DFT results

PW91 run on Sb2O3 (space group #164) finished: cell volume V = 74.11 Å³, number of atoms in the cell = 5, volume per atom = 14.82 Å³
r2SCAN meta-GGA run on AuPtLa (space group #44) finished: cell volume V (12 atoms) = 280.4 Å³
DFT-LDA run on MoFe3Si2 (space group P4/mmm) finished: cell volume V = 64.71 Å³, number of formula units Z = 1, volume per atom = 10.78 Å³
r2SCAN+rVV10 run on C15H13N5O2 (space group #7) finished: cell volume V (70 atoms) = 686.7 Å³